DFT results

r²SCAN+U gives tetragonal BiCrGeO6 (P42nm) (evaluated at temperature T = 300 K) a cutoff frequency for 50% of the phonon heat transport in 100 nm grains of 100 cm-1 and a cutoff frequency for 90% of the phonon heat transport in 100 nm grains of 241 cm-1.

r²SCAN predicts that tetragonal BiAl2S4 (bismuth aluminum sulfide) (P4/nnc) (evaluated at temperature T = 600 K) has a cutoff frequency for 50% of the phonon heat transport in 100 nm grains of 51 cm-1 and a cutoff frequency for 90% of the phonon heat transport in 100 nm grains of 264 cm-1.

r²SCAN+rVV10 predicts that defect chalcopyrite Ga2Te4Zn (evaluated at temperature T = 600 K) has a cutoff frequency for 50% of the phonon heat transport in 100 nm grains of 39 cm-1 and a cutoff frequency for 90% of the phonon heat transport in 100 nm grains of 72 cm-1.

r²SCAN predicts that monoclinic BN2Na3 (P21/c) (evaluated at temperature T = 300 K) has a cutoff frequency for 50% of the phonon heat transport in 100 nm grains of 74 cm-1 and a cutoff frequency for 90% of the phonon heat transport in 100 nm grains of 203 cm-1.

r²SCAN predicts that agmantinite (Ag2MnS4Sn) (evaluated at temperature T = 300 K) has a cutoff frequency for 50% of the phonon heat transport in 100 nm grains of 33 cm-1 and a cutoff frequency for 90% of the phonon heat transport in 100 nm grains of 129 cm-1.

r²SCAN predicts that orthorhombic La2ZrS5 (lanthanum zirconium sulfide) (Pnma) (evaluated at temperature T = 600 K) has a cutoff frequency for 50% of the phonon heat transport in 100 nm grains of 50 cm-1 and a cutoff frequency for 90% of the phonon heat transport in 100 nm grains of 146 cm-1.

r²SCAN predicts that cubic Ge2Lu2O7 (evaluated at temperature T = 300 K) has a cutoff frequency for 50% of the phonon heat transport in 100 nm grains of 85 cm-1 and a cutoff frequency for 90% of the phonon heat transport in 100 nm grains of 321 cm-1.

r²SCAN predicts that orthorhombic Dy2SnS5 (dysprosium tin sulfide) (Pbam) (evaluated at temperature T = 300 K) has a cutoff frequency for 50% of the phonon heat transport in 100 nm grains of 69 cm-1 and a cutoff frequency for 90% of the phonon heat transport in 100 nm grains of 189 cm-1.

r²SCAN+U predicts that monoclinic CeNbO4 (cerium niobium oxide) (C2/c) (evaluated at temperature T = 300 K) has a cutoff frequency for 50% of the phonon heat transport in 100 nm grains of 83 cm-1 and a cutoff frequency for 90% of the phonon heat transport in 100 nm grains of 368 cm-1.

r²SCAN+rVV10 predicts that orthorhombic ClErS (Pmmn) (evaluated at temperature T = 600 K) has a cutoff frequency for 50% of the phonon heat transport in 100 nm grains of 55 cm-1 and a cutoff frequency for 90% of the phonon heat transport in 100 nm grains of 208 cm-1.

r²SCAN+U gives monoclinic NiWO4 (nickel tungsten oxide) (C2/m) (evaluated at temperature T = 600 K) a cutoff frequency for 50% of the phonon heat transport in 100 nm grains of 61 cm-1 and a cutoff frequency for 90% of the phonon heat transport in 100 nm grains of 235 cm-1.

r²SCAN gives orthorhombic RbPd2F5 (rubidium palladium fluoride) (Imma) (evaluated at temperature T = 300 K) a cutoff frequency for 50% of the phonon heat transport in 100 nm grains of 67 cm-1 and a cutoff frequency for 90% of the phonon heat transport in 100 nm grains of 316 cm-1.